With HSE06, we obtain for MgHgO2 (R-3m) a computed E_g of 3.16 eV.